Simulation summary

Cu4(NH3)(CN2)2 in P6_3mc; r2SCAN meta-GGA; mean vibrational wavenumber of the Cu sublattice 145 1/cm; mean vibrational wavenumber of the C sublattice 833 1/cm; mean vibrational wavenumber of the N sublattice 595 1/cm; mean vibrational wavenumber of the H sublattice 1725 1/cm
La3RuIn3Ge2 in P-62m; r2SCAN meta-GGA; Ge 4p PDOS per atom integrated over occupied states 2.9; occupied Ge 4p band centre relative to E_F -2.16 eV
PbGe14Si in P3m1, P = 3 GPa; HSE06 hybrid DFT; calculated bandgap 0.00 eV
ordered MoSe1.5S0.5 in P3m1; r²SCAN+rVV10; high-frequency edge of the phonon DOS 438 1/cm; average phonon frequency 226 1/cm; Debye temperature from the mean lattice vibrational frequency 434 K; largest gap in the phonon spectrum 8 1/cm; E_ZPE 42.1 meV per atom; specific isochoric heat capacity c_v at T = 298 K 0.291 J g⁻¹ K⁻¹
ZnGaAlO4 in Imma; r2SCAN meta-GGA; compressive thermal stress along a per unit temperature rise in a fixed cell at 300 K 3.7 MPa/K; thermal pressure slope ∂P_th/∂T along b at 300 K 3.7 MPa/K; temperature derivative of thermal pressure in the c direction at 300 K 3.8 MPa/K
Sc2MoO6 in P4_2/mnm; HSE06 hybrid DFT; calculated smallest direct band-gap energy E_g,dir 3.16 eV; calculated band gap including spin-orbit coupling 3.14 eV; mass density 4.49 g cm⁻³; energy above the convex hull of competing phases 98 meV per atom
beta-K2Hg3Ge2S8, free carriers (electrons); r²SCAN with spin–orbit coupling; maximum power factor divided by relaxation time at 300 K 2.9 ×10¹⁰ W/(m K² s); maximum power factor divided by relaxation time at 600 K 7.6 ×10¹⁰ W/(m K² s); maximum power factor divided by relaxation time at 900 K 13 ×10¹⁰ W/(m K² s)
Ca4Cu3Sb8 in P-4m2; r²SCAN+rVV10; Cu 3d PDOS per atom integrated over occupied states 9.8; occupied Cu 3d band centre relative to E_F -3.37 eV; Sb 5s PDOS per atom integrated over occupied states 1.8; occupied Sb 5s band centre relative to E_F -9.16 eV; Sb 5p PDOS per atom integrated over occupied states 3.9; occupied Sb 5p band centre relative to E_F -2.52 eV
Nb3Se4 in P63/m, at 600 K; r2SCAN meta-GGA; median group velocity of heat-carrying phonons along the direction of lowest thermal conductivity 1.9 km/s; κ-weighted median phonon lifetime for transport along the least conductive direction 11 ps
Mo2CoNi2Si4 in P3m1; SCAN (remark: doubtful: it includes the strain energy of another functional's geometry); E_form -0.08 eV atom⁻¹
Ta2Ir2In in P4/mbm; r2SCAN meta-GGA; average Bader charge of Ta 1.43 e; average Bader charge of Ir -1.50 e; average Bader charge of In 0.14 e
Nb8Au in I4/mmm; SOGGA; calculated bandgap 0.00 eV
CaMnInBr5 in C2/c; r²SCAN+U+rVV10; m_e* at 3° from [101] 0.87 m₀; m_e* at 9° from [10−1] 1.8 m₀; effective mass of electrons along the crystallographic b axis 4.2 m₀
BaCaZr2O6 in Imm2, free carriers (electrons); r²SCAN with spin–orbit coupling; highest power factor normalised by the relaxation time at 300 K with a Seebeck coefficient of magnitude no less than 100 microvolts per K 14 ×10¹⁰ W/(m K² s)
Mg6PtGa2 in P-62m; r2SCAN meta-GGA; ω_p 5.19 eV; RMS Fermi velocity 7.43 ×10⁵ m/s; product of electrical resistivity ρ and carrier mean free path λ 14.7 ×10⁻¹⁶ Ω m²; minimum unscreened plasma frequency 5.10 eV; Drude plasma energy (maximum over directions) 5.37 eV; ρλ product along the best axis 14.5 ×10⁻¹⁶ Ω m²
Ti4VAl3 in Pmma; r2SCAN meta-GGA; average Bader charge of Ti 0.74 e; average Bader charge of V -0.33 e; average Bader charge of Al -0.88 e
WIrPt2 in I-4m2, (112) face; r2SCAN meta-GGA; γ_surf 2.21 J m-2
Li2InGaTe4 in I-4; r²SCAN+rVV10; elastic stiffness C11 39.9 GPa; elastic stiffness C12 20.9 GPa; elastic stiffness C13 25.9 GPa; elastic stiffness C33 42.2 GPa; elastic stiffness C44 19.0 GPa; elastic stiffness C66 14.7 GPa
BiAsTeSe2 in R3m; r²SCAN+rVV10; calculated bandgap 0.47 eV
HfSnO4 in Cmmm, (100) face; r2SCAN meta-GGA; γ_surf 1.22 J m-2
YOF(0001) [R-3m] on ZnO(0001)A [P6_3mc]; r²SCAN+rVV10; work of interfacial separation 1.20 J m-2; shortest distance across the interface 1.89 Å; interfacial dipole shift 0.10 eV
IrSiP3 in Pc, (011) surface; r2SCAN meta-GGA (remark: may be polar); γ_surf 1.48 J m-2
Mn2TeSe2 in Immm; r2SCAN meta-GGA (remark: metallic, and in good metals electrons carry most of the heat); bulk modulus divided by modulus of rigidity 2.04; longitudinal sound velocity v_L 3.56 km/s; transverse sound velocity 1.94 km/s; average elastic wave velocity v_m 2.16 km/s; Debye characteristic temperature 224 K; minimum lattice thermal conductivity 0.50 W/(m·K)
Tl2BiNpO8 in Cmmm; r2SCAN meta-GGA; nearest-neighbour bond length d(Np–O) 2.07 Å; nearest-neighbour bond length d(Bi–O) 2.14 Å; nearest-neighbour bond length d(Tl–O) 2.22 Å
Ac2Lu2Te5S in Cm, biaxially strained by -0.8% in the (010) plane; PET-MAD-S 1.6 (machine-learned potential) (remark: without LO-TO splitting); top zone-centre optical mode 214 1/cm
ordered Cd0.2Zn0.8Te in I-4; r2SCAN meta-GGA; total magnetic moment per atom 0.00 μB/atom
4H-SiC, P dopant on a Si site paired with a P dopant on a C site; HSE06 hybrid DFT; E(2+/0) - E_VBM 2.46 eV; E_CBM - E(2+/0) 0.68 eV
BaRu2P2 in I4/mmm; r2SCAN meta-GGA; absorption cross section per unit volume of a small sphere in water from 400 to 700 nm 17 μm²/μm³; absorption cross section per unit volume of a small sphere in water from 700 to 1350 nm 5.3 μm²/μm³
HfZr3Au2 in P4mm, (110) surface, 6.9 Å film; MGGAC; electron work function 3.93 eV
CaMn4Ge6 in I-42m, (001) face, 13.1 Å thick layer; PBEsol+DMFT; largest screened d-shell local moment in the paramagnetic phase 2.221 Bohr magnetons; maximum instantaneous local moment of a d shell 2.778 Bohr magnetons
SnOF2 in Pca21; r²SCAN and r²SCAN+rVV10; max. polar LO freq. 709 1/cm
amorphous Al71Lu14Mg10La5 oxide; r²SCAN+rVV10 (remark: a learned potential made the glass); ρ 4.327 g cm⁻³; elastic modulus 130.201 GPa; mean number of nearest neighbours around a cation 4.824; average bond length d_avg 1.951 Å; per-atom formation energy -3.303 eV atom⁻¹